Simulation summary

According to DFT-PBEsol, HfTi2Cr2N5 in R3m has an enthalpy of formation of -1.34 eV atom⁻¹.
According to DFT-r2SCAN, Ho<sub>3</sub>ScO<sub>6</sub> in No. 206 has an enthalpy of formation of -3.90 eV atom⁻¹.